{"formula": "In₄GeSb₂Te", "sg": "I4̄2m, No. 121", "xc": "r2SCAN + spin-orbit coupling", "remark": "The undoped crystal's own electrons and holes change the coefficient by 10 μV/K or more up to 10¹⁹ per cm³ at 300 K, up to 10¹⁹ at 600 K and up to 10¹⁹ at 900 K, and the second set's often at heavier doping and lower temperature too. Those values, of which some even have their sign reversed, hang on the gap, and on giving electrons and holes the same relaxation time. r2SCAN usually makes a gap too narrow. HSE06 gives these bands a gap of 0.22 eV", "S_undoped(300 K) with DOS scattering [uV/K]": -42, "S_undoped(600 K) with DOS scattering [uV/K]": -22, "S_undoped(900 K) with DOS scattering [uV/K]": -19}
{"formula": "Sc3Cu2Ga2", "sg": "Immm", "xc": "r2SCAN", "mean Bader basin volume V_Bader of Sc [Å³]": 12.2, "mean Bader basin volume V_Bader of Cu [Å³]": 18.5, "mean Bader basin volume V_Bader of Ga [Å³]": 25.1}
{"formula": "Cd₅ZnNi₄Pd₂", "sg": "I4/mmm, No. 139", "xc": "SevenNet-0 (machine-learned potential)", "average volume per atom [Å³ per atom]": 15.4}
{"formula": "Ba2Pt6ZnP", "sg": "R-3m", "xc": "r2SCAN", "ρλ along the worst axis [×10⁻¹⁶ Ω m²]": 66.8}
{"formula": "ZnPbF₆", "sg": "R3̄, No. 148", "xc": "r2SCAN", "mn* parallel to the (001) plane [m_0]": 0.71, "electron effective mass me* along the c direction [m_0]": 0.61}
{"formula": "cubic hafnium(IV) nitride", "xc": "r2SCAN", "dimensionless Fröhlich hole–LO-phonon coupling strength": 0.88, "Fröhlich α for electrons": 0.63}
{"formula": "Pt₃PdSe₈", "sg": "R3̄m, No. 166", "xc": "HSE06 + spin-orbit coupling", "undoped electrical conductivity over relaxation time at 300 K [×10¹⁸ per Ω m s]": 0.90, "undoped electrical conductivity over relaxation time at 600 K [×10¹⁸ per Ω m s]": 3.7, "undoped electrical conductivity over relaxation time at 900 K [×10¹⁸ per Ω m s]": 7.4}
{"formula": "NiRhSn4", "sg": "I4/mcm", "xc": "r2SCAN", "plasma frequency ωp [eV]": 4.26, "rms band velocity at the Fermi level [×10⁵ m/s]": 6.00, "figure of merit ρ0λ [×10⁻¹⁶ Ω m²]": 17.5, "smallest principal plasma frequency [eV]": 3.97, "maximum plasma frequency [eV]": 4.39, "ρ × λ (best axis) [×10⁻¹⁶ Ω m²]": 16.5}
{"formula": "CaNi4B", "sg": "P6/mmm", "xc": "r2SCAN", "ρλ along the worst axis [×10⁻¹⁶ Ω m²]": 17.3}
{"formula": "Cd₅S₂Se₃", "sg": "Imm2, No. 44", "xc": "r2SCAN", "average volume per atom [Å³ per atom]": 27.5}
{"formula": "Nb12IrSn3", "sg": "Pmmm", "xc": "r2SCAN", "elastic shear modulus [GPa]": 74.8, "E-modulus [GPa]": 198, "lateral contraction ratio ν": 0.32, "mass density [g/cm3]": 9.48, "bulk modulus −V(∂P/∂V) [GPa]": 184, "universal anisotropic index": 0.42}
{"formula": "Al₂GdSi₂", "sg": "P3̄m1, No. 164", "xc": "r2SCAN", "interband ε2 at 0.5 eV": 15, "interband ε2 at 0.75 eV": 21, "interband ε2 at 1 eV": 15, "interband ε2 at 1.25 eV": 13, "interband ε2 at 1.5 eV": 14, "interband ε2 at 2 eV": 17}
{"formula": "NbTiZr₂N₄", "sg": "I4/mmm, No. 139", "xc": "SevenNet-0 (machine-learned potential)", "remark": "without LO-TO splitting", "maximum zone-center phonon frequency (no LO-TO splitting) [1/cm]": 437}
{"formula": "TaV2Sn", "sg": "P4/mmm", "xc": "r2SCAN", "interband ε2 at 3 eV": 19, "interband ε2 at 5 eV": 13}
{"formula": "KCuFeP₂O₈", "sg": "P2₁/c, No. 14", "xc": "HSE06", "calculated band-gap energy [eV]": 3.85}
{"formula": "film of hexagonal AlN(0001)A on trigonal HfS₂(0001)", "xc": "r2SCAN+rVV10", "work of separation (WoS) [J/m2]": 1.21, "shortest interfacial contact distance [Å]": 1.70, "interface dipole barrier [eV]": -1.29}